Simulation summary

HSE06 + SOC run on BaGeB2S6 (space group P1), holes finished: thermoelectric power at 600 K and a carrier density of 1e+18 cm⁻³ = 766 uV/K, thermoelectric power at 600 K and a carrier density of 1e+19 cm⁻³ = 567 uV/K, thermoelectric power at 600 K and a carrier density of 1e+20 cm⁻³ = 369 uV/K, thermoelectric power at 600 K and a carrier density of 1e+21 cm⁻³ = 170 uV/K
r2SCAN+rVV10 run on I1 Pa1 S4 (space group P2_1/m, #11) finished: hole effective mass along [010] = 0.74 m0, effective hole mass 4° away from the [101] direction = 2.1 m0, effective hole mass 2° away from the [10−1] direction = 8.8 m0
r2SCAN with HSE06 band edges run on DyNiBi (space group F-43m), O on Bi's site (remark: 4f levels left out) finished: acceptor ionization energy (0/-) = 0.10 eV, (0/-) CTL below the CBM = 0.20 eV
r²SCAN run on double perovskite Ca3WO6 finished: lattice thermal conductivity along the most conductive direction at 300 K (BTE, r2SCAN) = 2.72 W/(m·K)
r²SCAN run on C14 Laves phase DyTc2 (remark: elastically unstable) finished: density = 10.9 g/cm³
r2SCAN+U run on Al1 Cr2 O7 Sr2 Y1 (space group Ima2, #46) finished: G = 69.3 GPa, elastic modulus (E) = 173 GPa, Poisson coefficient = 0.25, density = 4.95 g/cm³, K = 109 GPa, Ranganathan–Ostoja-Starzewski anisotropy index = 0.42
r2SCAN+rVV10 run on CaZrSb (space group P4/nmm) finished: imaginary part of the interband dielectric function at 0.5 eV = 0.84, imaginary part of the interband dielectric function at 0.75 eV = 6.5, imaginary part of the interband dielectric function at 1 eV = 10, imaginary part of the interband dielectric function at 1.25 eV = 17, imaginary part of the interband dielectric function at 1.5 eV = 17, imaginary part of the interband dielectric function at 2 eV = 7.8
r2SCAN+rVV10 run on Ba6 S5 Te1 (space group C2/m, #12) finished: band gap pressure coefficient = -45.2 meV/GPa, calculated ∂Eg/∂(ln V) = 1.95 eV, calculated volume deformation potential of the minimum direct band gap = 2.21 eV, K = 43.2 GPa
r²SCAN run on Ge1 Li2 Pb1 S2 Se2 (space group C2, #5) finished: electron density-of-states effective mass = 1.5 m0, effective DOS Nc (T = 300 K) = 4.5e+19 cm^-3, E_CB2 − E_CB1 = 0.41 eV, mh = 0.68 m0, mdh* = 1.4 m0, Nv at 300 K = 4.2e+19 cm^-3
r²SCAN run on Mg1 Rh4 Sc2 Zn1 (space group R-3m, #166) finished: R(450 nm) = 46 %, R(550 nm) = 48 %, R(633 nm) = 56 %, R(650 nm) = 58 %
r²SCAN run on Ba2 Ge4 Ir1 Pt3 (space group P-4m2, #115), neutral Pt monovacancy (4-fold site), 30-site supercell finished: electronic DOS in a window of about ±0.4 eV centered on the Fermi energy = 0.478 states/eV per atom
r²SCAN run on O2 Pu2 Se1 (space group P-3m1, #164) finished: convex hull distance ΔE_hull = 0.0 meV/atom, cohesive energy of the solid = 5.98 eV atom⁻¹, density = 10.5 g/cm³, formation energy per atom including spin-orbit coupling = -3.025 eV atom⁻¹
HSE06 run on Y2AgAu3In2 (space group P-4m2) finished: calculated band gap Eg = 0.00 eV
a dielectric-dependent hybrid + SOC run on La0.5Y0.5Al0.25In0.75O3–BaTi0.75Sn0.25O3 heterointerface, (001) orientation, at the in-plane lattice constant of La0.5Y0.5Al0.25In0.75O3 finished: valence band offset of the first layer with respect to the second layer = 0.100 eV, calculated band gap of the first layer = 5.284 eV, calculated band gap of the second layer = 3.505 eV
r²SCAN run on cubic In2O3, Ge–C complex (Ge_In–C_O) (remark: the host may rearrange around C_O–Ge_In(+7); C_O–Ge_In(+7) may not be converged; C_O(+6) may not be converged) finished: pair binding energy (> 0 is attractive) for C_O^{••••••} + Ge_In^{•} ⇌ (C_O–Ge_In)^{•••••••} = -1.46 eV
HSE06 + SOC run on P2 Se6 Sr2 (space group P2_1/c, #14), free holes finished: peak relaxation-time-normalized power factor at 300 K = 9.5 ×10¹⁰ W/(m K² s), peak relaxation-time-normalized power factor at 600 K = 15 ×10¹⁰ W/(m K² s), peak relaxation-time-normalized power factor at 900 K = 16 ×10¹⁰ W/(m K² s)